Calculated properties

cubic V₃Mo₅ (Im3̄m)
functional: PBEsol
unit cell volume: 230.0 Å³
number of formula units Z: 2

TiRu2O6 (P21/c)
functional: r²SCAN
unit-cell volume (Z = 2): 189.5 Å³

cubic CaIn₂O₄ (Fd3̄m)
functional: r²SCAN
unit cell volume: 799.1 Å³
number of atoms in the cell: 56
volume per atom: 14.27 Å³

spinel ZnGa2O4 (Fd-3m)
functional: SCAN
unit cell volume (Z = 8): 576.8 Å³

tetragonal Th₂Cd (I4/mcm)
functional: r²SCAN+rVV10
unit cell volume (12 atoms): 351.1 Å³

Re2MoO9 (P4/mmm)
functional: LDA
volume of the unit cell (12 atoms): 158.9 Å³

Nb2P4O15 (P21)
functional: r²SCAN
cell volume V: 590.9 Å³
number of atoms in the cell: 42

hexagonal YNi₃Rh₂ (P6/mmm)
functional: SevenNet-l3i5 (machine-learned potential)
unit cell volume: 92.19 Å³
number of atoms in the cell: 6

BaSrNi2O4 (C2/m)
functional: r²SCAN
unit cell volume: 244.2 Å³
number of atoms in the cell: 16

HfNI (R-3m)
functional: PET-OMat-S+D3(BJ) (machine-learned potential)
unit cell volume (hexagonal axes, 18 atoms): 365.2 Å³

NaLiTiF6 (P312)
functional: SevenNet-0 (machine-learned potential)
unit cell volume: 108.2 Å³
number of formula units Z: 1

trigonal Ag₁₅Co₁₅Pt₂InSbO₃₈ (P3)
functional: r²SCAN+U+rVV10
conventional cell volume (Z = 1): 806.4 Å³
volume per atom: 11.20 Å³

hexagonal NaAuC₂ (P6̄m2)
functional: LDA
unit cell volume (Z = 1): 78.92 Å³

Hf2PbC (P63/mmc)
functional: optB88-vdW
cell volume V (8 atoms): 144.9 Å³

rhombohedral ScAl₃O₆ (R3)
functional: PBE
unit cell volume (hexagonal axes, Z = 3): 284.5 Å³
volume per atom: 9.482 Å³

Zr3TiFe2Al6 (R3m)
functional: PET-OMat-S (machine-learned potential)
conventional cell volume (hexagonal axes): 592.9 Å³
number of formula units Z: 3
volume per atom: 16.47 Å³

orthorhombic MgZn₂S₃ (Pmn2₁)
functional: PBEsol
volume of the unit cell: 243.3 Å³
number of atoms in the cell: 12

tetragonal ThOSe (P4/nmm)
functional: BEEF-vdW
unit-cell volume: 117.6 Å³
number of atoms in the cell: 6

NbPt2S3Se3 (Cm)
functional: rev-vdW-DF2
unit-cell volume: 359.6 Å³
number of atoms in the cell: 18

rhombohedral In₄BiSb₃O₈ (R3̄m)
functional: r²SCAN
unit-cell volume (hexagonal axes): 775.3 Å³
number of atoms in the cell: 48
volume per atom: 16.15 Å³

Ga4B2Sb3P3 (P1)
functional: LDA
unit cell volume (Z = 1): 235.2 Å³

trigonal Zn₂NOF₅ (P31m)
functional: HSE06+D3
conventional cell volume: 122.5 Å³
number of formula units Z: 1

trigonal CSi₅ (P3m1)
functional: GFN1-xTB (tight binding)
unit-cell volume: 109.8 Å³
number of formula units Z: 1

trigonal Ba₃Fe₂PbO₉ (P3̄m1)
functional: HSE12s
remark: not the ground state
unit cell volume (15 atoms): 198.5 Å³